First-principles data

Task: estimate the PBE0 result for Cd₄Mg₂SeS₃Te₂ (P1, #1) (remark: doubtful: it includes the strain energy of another functional's geometry).
Answer: mixing energy relative to MgCd₂S₂Te and MgCd₂Se₂Te in the Imm2 structure 1.402 meV per atom